DFT results

* orthorhombic Ba3SeS2 [Immm], conduction electrons: r2SCAN + SOC Seebeck coefficient at 300 K (doping 1e+18 per cm³) -502 μV/K, Seebeck coefficient at 300 K (doping 1e+19 per cm³) -306 μV/K, Seebeck coefficient at 300 K (doping 1e+20 per cm³) -129 μV/K, Seebeck coefficient at 300 K (doping 1e+21 per cm³) -33 μV/K
* rhombohedral ordered Cs0.5K0.5InI4 [R-3]: r2SCAN+rVV10 shifted to the HSE06 gap refractive index at 589 nm (across c) 2.05, refractive index at 589 nm (along c) 2.01
* monoclinic MgMnP4O12 [C2/c]: r2SCAN+U mean electron mass 0.53 electron masses
* hexagonal La2Co2Br [P-6m2]: r2SCAN states at the Fermi level per eV per atom of its element (La 5d) 0.68, states at the Fermi level per eV per atom of its element (La 4f) 0.060, states at the Fermi level per eV per atom of its element (Co 3d) 0.58, states at the Fermi level per eV per atom of its element (Br 4p) 0.022
* white P [P-1], under 0.5 GPa pressure: r2SCAN+D3(BJ)-ATM computed smallest direct gap 3.123 eV [measured: P (fibrous red phosphorus, P-1) at ambient pressure: band gap 1.9 eV]
* monoclinic Th2PuN5 [C2/c]: r2SCAN nearest neighbours (Pu–N) 1.93 Å, nearest neighbours (Th–N) 2.30 Å
* cubic ordered PtAl0.25Ga0.75Ge [P-43m], -1% [001] uniaxial strain: CHGNet 0.3.0 (machine-learned potential) lowest optical phonon at the zone centre (negative if imaginary) -44.90 cm⁻¹
* orthorhombic ScCo2B6 [Immm]: r2SCAN colour CIELAB (L*) 74, colour CIELAB (a*) 4, colour CIELAB (b*) 3, colour CIELAB (C*) 5
* AgZn2Ga8 [P-1]: r2SCAN states at the Fermi level per eV per atom of its element (Ag 4d) 0.060, states at the Fermi level per eV per atom of its element (Zn 3d) 0.013, states at the Fermi level per eV per atom of its element (Ga 4s) 0.088, states at the Fermi level per eV per atom of its element (Ga 4p) 0.29
* trigonal CaMg2N2 [P-3m1], substitutional C on the N site, at the allowed chemical potentials that minimize its formation energy: r2SCAN with HSE06 band edges formation energy with Fermi level in mid gap 1.86 eV
* tetragonal Zr2FePdSb2 [I-42d], evaluated at temperature T = 300 K: r2SCAN frequency below which heat is carried in 100 nm grains (50%) 84 cm-1, frequency below which heat is carried in 100 nm grains (90%) 172 cm-1
* hexagonal ZrS [P-62m]: PBEsol lowest optical phonon at the zone centre (negative if imaginary) 95.26 cm⁻¹
* tetragonal AgCuHgSiSe4 [I-4]: r2SCAN (remark: without LO-TO splitting) top optical phonon 397 cm⁻¹
* orthorhombic MoPO4 [Cmcm]: r2SCAN+U (remark: without LO-TO splitting) top optical phonon 1206 cm⁻¹
* tetragonal Y4CoAu3 [P4/mmm]: r2SCAN interband ε2 (0.5 eV) 52, interband ε2 (0.75 eV) 44, interband ε2 (1 eV) 25, interband ε2 (1.25 eV) 14, interband ε2 (1.5 eV) 11, interband ε2 (2 eV) 7.6
* La2CoCrO6 [R-3]: r2SCAN+U effective density of valence states at 300 K 3.2e+20 per cm³, distance to the next valence band of its spin 0.03 eV, distance to the valence top of the other spin 0.92 eV
* orthorhombic SrPtO3 [Imma], under biaxial strain of -1% in the (100) plane: r2SCAN lowest optical phonon at the zone centre (negative if imaginary) 64.77 cm⁻¹
* tetragonal Mg2Ru2Sn [P4/mbm]: r2SCAN sizes of spin moments (with spin-orbit coupling, Ru) 0.30 μB, net spin moment (with spin-orbit coupling) 0.58 μB per formula unit
* Sr3CaRh [Ima2]: r2SCAN width of hyperbolic range 0.00 eV, mean interband ε2 from 800 to 2500 nm 31
* rhombohedral Ga3B2P3Sb2 [R3m], under biaxial strain of -0.5% in the (0001) plane: r2SCAN lowest optical phonon at the zone centre (negative if imaginary) 42.09 cm⁻¹
* tetragonal CaPaV2O8 [I-4m2]: r2SCAN volume 14 Å³ per atom
* Hf4NbC4 [I4/m], -2% biaxial strain in the (001) plane: r2SCAN strain normal to the (001) plane 1.434 %
* monoclinic RbHgInI2 [C2/m]: r2SCAN+rVV10 quadrupole coupling size (In) 80.2 MHz, highest NQR line (In) 12.3 MHz
* tetragonal LaSc2Zr [P4/mmm]: r2SCAN net moment 0.0 μB per atom